Ca₃Sc₂(SeO₃)₆ (R3̄c, No. 167) | r2SCAN+SOC | band gap Eg including spin-orbit coupling (r2SCAN): 4.35 eV
potassium tetracyanothallate(III) (KTl(CN)₄) (I4₁/a, No. 88) | r2SCAN+SOC | band gap Eg including spin-orbit coupling (r2SCAN): 5.97 eV
lead zirconate (PbZrO₃) (I4/mcm, No. 140) | r2SCAN+SOC | band gap Eg including spin-orbit coupling (r2SCAN): 2.22 eV
PbCdIn₂Cl₆ (P4mm, No. 99) | r2SCAN+SOC | band gap Eg including spin-orbit coupling (r2SCAN): 2.70 eV
RbLaTiSe4 (P21/m) | r2SCAN+SOC | band gap Eg including spin-orbit coupling (r2SCAN): 2.02 eV
AcZn₂VN₄ (I4̄2m, No. 121) | r2SCAN+SOC | band gap Eg including spin-orbit coupling (r2SCAN): 1.44 eV
cordierite (Mg₂Al₄Si₅O₁₈) | r2SCAN+SOC | band gap Eg including spin-orbit coupling (r2SCAN): 5.62 eV
Sr₄CdF₁₀ (I4/m, No. 87) | r2SCAN+SOC | band gap Eg including spin-orbit coupling (r2SCAN): 6.09 eV
C₅H₈ClN₃ (C2/m, No. 12) | r2SCAN+SOC | band gap Eg including spin-orbit coupling (r2SCAN): 2.99 eV
MgSnSe2 (R-3m) | r2SCAN+SOC | band gap Eg including spin-orbit coupling (r2SCAN): 0.57 eV
Cs₂AgSb (Cmcm, No. 63) | r2SCAN+SOC | band gap Eg including spin-orbit coupling (r2SCAN): 1.39 eV
Ca4Te3S (P2/c) | r2SCAN+SOC | band gap Eg including spin-orbit coupling (r2SCAN): 1.65 eV
CsTlSbF₅ (Cmcm, No. 63) | r2SCAN+SOC | band gap Eg including spin-orbit coupling (r2SCAN): 4.39 eV
Ca₅Bi₃F (I4/mcm, No. 140) | r2SCAN+SOC | band gap Eg including spin-orbit coupling (r2SCAN): 0.00 eV
sodium tripolyphosphate (Na₅P₃O₁₀) (C2/c, No. 15) | r2SCAN+SOC | band gap Eg including spin-orbit coupling (r2SCAN): 5.45 eV
BaAg₂SeS (I4cm, No. 108) | r2SCAN+SOC | band gap Eg including spin-orbit coupling (r2SCAN): 1.07 eV